Computed values

* ordered CsBr0.5Cl0.5 in Cmmm: DFT (PBE) E_f -1.85 eV per atom
* BaWSiN4 in I-4: hybrid DFT (HSE06) E_f -0.95 eV per atom
* BaB2C4 in Ama2: DFT (r2SCAN) E_f -0.30 eV per atom
* Ca2OF2 in P-3m1: DFT (r2SCAN) E_f -3.77 eV per atom
* GdNbN2 in P63/mmc: DFT (r2SCAN) E_f -1.55 eV per atom
* V2MoO8 in Pmmn: DFT (r2SCAN) E_f -2.31 eV per atom
* Li3AuH in Pm-3m: DFT (r2SCAN) E_f -0.41 eV per atom
* Ba2PbTiO6 in R-3m: DFT (r2SCAN) E_f -2.64 eV per atom
* LiUTe2 in R-3m: hybrid DFT (HSE06) E_f -1.33 eV per atom
* Sr2CuO2Br in R-3m: optB86b-vdW E_f -2.21 eV per atom
* Hg3Ni2Te2Cl6 in P-3m1: DFT (r2SCAN) E_f -0.78 eV per atom
* ordered PaSb0.5P0.5 in R-3m: DFT (r2SCAN) E_f -1.02 eV per atom
* Cs2HfCl6 in P-3m1: r2SCAN+rVV10 E_f -2.41 eV per atom
* K3Zn2MnF9 in P4/mmm: r2SCAN+U E_f -2.91 eV per atom
* BaPd2Cd3 in P6/mmm, spin-restricted: DFT (r2SCAN) E_f -0.47 eV per atom
* Rb2NaTlI6 in Fm-3m: r2SCAN+rVV10 E_f -1.05 eV per atom